DFT results

crystal  symmetry  case  functional  result
LiGe2N3  Cmc21  at 600 K  DFT-r2SCAN  upper cut-off frequency enclosing 50% of the integrated spectral thermal conductivity κ(ω) 95 cm-1; upper cut-off frequency enclosing 90% of the integrated spectral thermal conductivity κ(ω) 219 cm-1
CaAl2O(BO3)2  R-3c  at 600 K  DFT-r2SCAN  upper cut-off frequency enclosing 50% of the integrated spectral thermal conductivity κ(ω) 118 cm-1; upper cut-off frequency enclosing 90% of the integrated spectral thermal conductivity κ(ω) 355 cm-1
Ca5Se4S  Immm  at 600 K  r2SCAN+rVV10  upper cut-off frequency enclosing 50% of the integrated spectral thermal conductivity κ(ω) 63 cm-1; upper cut-off frequency enclosing 90% of the integrated spectral thermal conductivity κ(ω) 126 cm-1
K2CuNbSe4  Fddd  at 300 K  r2SCAN+rVV10  upper cut-off frequency enclosing 50% of the integrated spectral thermal conductivity κ(ω) 35 cm-1; upper cut-off frequency enclosing 90% of the integrated spectral thermal conductivity κ(ω) 110 cm-1
Ba2CaWO6  I4/m  at 300 K  DFT-r2SCAN  upper cut-off frequency enclosing 50% of the integrated spectral thermal conductivity κ(ω) 107 cm-1; upper cut-off frequency enclosing 90% of the integrated spectral thermal conductivity κ(ω) 352 cm-1
CuSi2P3  Cc  at 600 K  DFT-r2SCAN  upper cut-off frequency enclosing 50% of the integrated spectral thermal conductivity κ(ω) 50 cm-1; upper cut-off frequency enclosing 90% of the integrated spectral thermal conductivity κ(ω) 131 cm-1
Mn3Si2Te6  P-31c  at 300 K  r2SCAN+rVV10  upper cut-off frequency enclosing 50% of the integrated spectral thermal conductivity κ(ω) 35 cm-1; upper cut-off frequency enclosing 90% of the integrated spectral thermal conductivity κ(ω) 78 cm-1
mercuric tungstate  C2/c  at 300 K  DFT-r2SCAN  upper cut-off frequency enclosing 50% of the integrated spectral thermal conductivity κ(ω) 42 cm-1; upper cut-off frequency enclosing 90% of the integrated spectral thermal conductivity κ(ω) 272 cm-1
YSnF7  P21/c  at 300 K  DFT-r2SCAN  upper cut-off frequency enclosing 50% of the integrated spectral thermal conductivity κ(ω) 44 cm-1; upper cut-off frequency enclosing 90% of the integrated spectral thermal conductivity κ(ω) 159 cm-1
BaY6Si3B6O24F2  P3m1  at 600 K  DFT-r2SCAN  upper cut-off frequency enclosing 50% of the integrated spectral thermal conductivity κ(ω) 57 cm-1; upper cut-off frequency enclosing 90% of the integrated spectral thermal conductivity κ(ω) 197 cm-1
Mn2InTaO6  R3  at 600 K  r2SCAN+U  upper cut-off frequency enclosing 50% of the integrated spectral thermal conductivity κ(ω) 55 cm-1; upper cut-off frequency enclosing 90% of the integrated spectral thermal conductivity κ(ω) 156 cm-1
CdBeTe2  Pna21  at 300 K  r2SCAN+rVV10  upper cut-off frequency enclosing 50% of the integrated spectral thermal conductivity κ(ω) 27 cm-1; upper cut-off frequency enclosing 90% of the integrated spectral thermal conductivity κ(ω) 84 cm-1
InAl3N4  Cm  at 600 K  DFT-r2SCAN  upper cut-off frequency enclosing 50% of the integrated spectral thermal conductivity κ(ω) 99 cm-1; upper cut-off frequency enclosing 90% of the integrated spectral thermal conductivity κ(ω) 335 cm-1
FePO4·H2O  C2/c  at 600 K  r2SCAN+U  upper cut-off frequency enclosing 50% of the integrated spectral thermal conductivity κ(ω) 80 cm-1; upper cut-off frequency enclosing 90% of the integrated spectral thermal conductivity κ(ω) 298 cm-1
wurtzite InAs  P63mc  at 300 K  r2SCAN+rVV10  upper cut-off frequency enclosing 50% of the integrated spectral thermal conductivity κ(ω) 34 cm-1; upper cut-off frequency enclosing 90% of the integrated spectral thermal conductivity κ(ω) 76 cm-1
Li2CuP2O7  C2/c  at 300 K  DFT-r2SCAN  upper cut-off frequency enclosing 50% of the integrated spectral thermal conductivity κ(ω) 50 cm-1